Within DFT (r2SCAN), tetragonal Rh3Ga in I4/mmm is found to have a shear modulus of 98.3 GPa, a Young's modulus of 260 GPa, a Poisson ratio of 0.32, a density of 11.4 g/cm³, a hydrostatic bulk modulus of 241 GPa and a universal anisotropy index of 0.65.
Within r2SCAN+rVV10, triclinic C13H17NO3S3 in P-1 is found to have an electrons per atom (filled shells, N 2p) of 3.8, a band centre from the valence band top (filled shells, N 2p) of -5.62 eV, an electrons per atom (filled shells, S 3p) of 3.2 and a band centre from the valence band top (filled shells, S 3p) of -3.72 eV.
Electrons in the conduction band of monoclinic InSiS3 in C2/m was studied in HSE06 + spin-orbit coupling, where its highest power factor over relaxation time (with a coefficient of at least 100 microvolt per K, 300 K) equals 9.3 ×10¹⁰ W/(m K² s).
Within r2SCAN + spin-orbit coupling, holes in scheelite-type YVO4 is found to have a Seebeck coefficient at 300 K (doping 1e+18 per cm³) of 723 μV/K, a Seebeck coefficient at 300 K (doping 1e+19 per cm³) of 525 μV/K, a Seebeck coefficient at 300 K (doping 1e+20 per cm³) of 329 μV/K and a Seebeck coefficient at 300 K (doping 1e+21 per cm³) of 153 μV/K.
Within r2SCAN+rVV10, orthorhombic La3AlS6 in Cmc2_1 is found to have a field gradient Vzz (Al) of -0.67 ×10²¹ V/m², a field gradient's asymmetry (Al) of 0.84, a quadrupole coupling size (Al) of 2.38 MHz and a highest NQR line (Al) of 0.648 MHz.
Within DFT (r2SCAN), rhombohedral Cu2FeSn3S8 in R-3m (absolute temperature 600 K) is found to have a frequency below which heat is carried (50%) of 37 cm-1 and a frequency below which heat is carried (90%) of 112 cm-1.
Within SCAN+rVV10, VSn2SSe5 in P3m1 (on the lattice of TaSn2SSe5) is found to have a magnetic moment of 0.1 μB/atom.
Within DFT (r2SCAN), tetragonal YPd6Cu in P4/mmm is found to have an absorption of a small sphere in water (400 to 700 nm) of 14 μm²/μm³ and an absorption of a small sphere in water (700 to 1350 nm) of 6.3 μm²/μm³.
tetragonal ZrMnGa2 in P4/mmm was studied in DFT (r2SCAN), where its mean Bader charge (Zr) equals 1.21 e, its mean Bader charge (Mn) equals 0.17 e and its mean Bader charge (Ga) equals -0.69 e.
Within DFT (r2SCAN), orthorhombic SrIr2Zn5 in Immm is found to have a width of hyperbolic range of 0.00 eV and a mean interband ε2 from 800 to 2500 nm of 25.
Within r2SCAN+rVV10, P-6m2 NbN(10-10) on Fm-3m SrO(100) (remark: this method failed a lab check: work of separation) is found to have a work of separation of 0.606 J/m².
BaZrO3 (100) (Pm-3m) with an AlGaAs2 (100) (P-4m2) [zincblende (110)] overlayer was studied in r2SCAN+rVV10 with HSE06 band edges, where its valence offset (film less substrate) equals 2.87 eV and its conduction offset (film less substrate) equals -0.06 eV.
tetragonal Y5CuGa4 in P4/mmm was studied in DFT (r2SCAN), where its interband ε2 (0.5 eV) equals 29, its interband ε2 (0.75 eV) equals 25, its interband ε2 (1 eV) equals 28, its interband ε2 (1.25 eV) equals 39, its interband ε2 (1.5 eV) equals 33 and its interband ε2 (2 eV) equals 25.
orthorhombic SrAl2SiO3N2 in P2_12_12_1 (absolute temperature 600 K) was studied in DFT (r2SCAN), where its lattice thermal conductivity equals 2.0 W/(m K), its isotopically pure lattice thermal conductivity equals 2.1 W/(m K), its lattice thermal conductivity in 100 nm grains equals 1.9 W/(m K), its lattice thermal diffusivity equals 0.71 mm²/s, its isochoric heat capacity equals 2.89 MJ/(m³ K) and its heat capacity weighted anharmonic linewidth percent of frequency equals 3.8.
orthorhombic AgPAsN in I2_12_12_1 was studied in BEEF-vdW (remark: doubtful: it includes the strain energy of another functional's geometry), where its formation energy equals 0.2 eV/atom.
Within DFT (r2SCAN), orthorhombic Cu3Au2Zn3 in Pmmm is found to have a unscreened plasma energy of free electrons of 8.74 eV, a least unscreened plasma energy over polarisations of 8.63 eV, a plasmonic quality −ε1/ε2 at 633 nm of 2.8, a sunlight absorbed by an opaque piece of 18 %, a daylight through a 10 nm film of 42 % and a width of hyperbolic range of 0.00 eV.
A H interstitial defect (H(i)) in monoclinic Sb2S3 in C2/m was studied in r2SCAN+rVV10 with HSE06 band edges, where its transition level above valence band (+1/-1) equals 1.30 eV and its transition level below conduction band (+1/-1) equals 0.46 eV.
monoclinic MnBr4 in P2/c was studied in DFT (r2SCAN), where its mean spins with what they induce (Mn) equals 3 μB.
BiTi8O7 (010) (Cmmm) with an YB6 (110) (Pm-3m) overlayer was studied in r2SCAN+rVV10, where its work of separation equals 2.31 J/m², its shortest distance across equals 2.20 Å and its contact potential equals 2.51 eV.
Within hybrid DFT (HSE06), HgIn2TeS3 in P1 is found to have a calculated least direct gap of 1.67 eV, a calculated band gap with spin-orbit coupling of 1.61 eV and a calculated least direct gap with spin-orbit coupling of 1.61 eV.
trigonal CuZnTe2 in P3m1 was studied in SevenNet-l3i5 (machine-learned potential), where its volume equals 27 Å³/atom.
A neutral Te-site vacancy (V(Te)) in monoclinic Cu2CdSiTeSe3 in Cm (Te-rich) was studied in DFT (r2SCAN), where its formation energy equals 2.1 eV.
rhombohedral LiTaTeO6 in R3 was studied in r2SCAN shifted to the HSE06 gap, where its refractive index at long wavelengths equals 2.01, its electronic permittivity equals 4.05, its refractive index at 589 nm equals 2.06, its birefringence at long wavelengths equals 0.013, its birefringence at 589 nm equals 0.017 and its Abbe number equals 31.
Within r2SCAN+rVV10, ZrO2 (100) (P4_2/nmc) with a FePd (100) (P4/mmm) overlayer is found to have a shortest distance across of 2.12 Å and an interface dipole of 1.15 eV.
Within DFT (r2SCAN), ScHfAu in C2/m is found to have a field gradient Vzz (Sc) of -1.33 ×10²¹ V/m², a field gradient's asymmetry (Sc) of 0.65, a quadrupole coupling size (Sc) of 7.08 MHz, a highest NQR line (Sc) of 1.45 MHz and a field gradient's asymmetry (Hf) of 0.94.
Within DFT (r2SCAN), orthorhombic AgCrSnSe3 in Cmcm is found to have an electron mass (along a) of 1.6 m_e, an electron mass (along c) of 1.8 m_e and an electron mass (along b) of 3.3 m_e.
rhombohedral PbIn2SnCl6 in R3 was studied in r2SCAN shifted to the HSE06 gap + spin-orbit coupling, where its onset of direct absorption at 1 per μm equals 3.19 eV, its calculated onset above band gap equals 0.17 eV, its onset of direct absorption at 10 per μm equals 3.23 eV, its direct absorption at 589 nm equals 0.00 per μm and its efficiency of an ideal solar cell 0.5 μm thick by direct absorption equals 2.7 %.
Within r2SCAN+rVV10, monoclinic Li2Te2O5 in P2_1/c is found to have a layer thickness between outermost nuclei of 6.53 Å, a layer spacing in the crystal of 8.61 Å and a shortest contact between layers of 2.92 Å.
Within HSE06 + spin-orbit coupling, black P in Cmce is found to have a undoped conductivity over relaxation time (300 K) of 0.00039 ×10¹⁸ per Ω m s, a undoped conductivity over relaxation time (600 K) of 0.059 ×10¹⁸ per Ω m s and a undoped conductivity over relaxation time (900 K) of 0.44 ×10¹⁸ per Ω m s.
tetragonal BeCdGe2P4 in I-4 was studied in DFT (r2SCAN), where its bulk modulus equals 82 GPa.
Within SevenNet-0+D3(BJ) (machine-learned potential), monoclinic ScSb2Se2S2Br in C2/m (-2% strain applied along the [010] axis) is found to have a lowest optical phonon at the zone centre (negative if imaginary) of 37.66 cm⁻¹.
Within r2SCAN+rVV10, Dy2O3 (110) (Ia-3) with a Ta (110) (Im-3m) overlayer (remark: this method failed a lab check: work of separation) is found to have a work of separation of 1.79 J/m².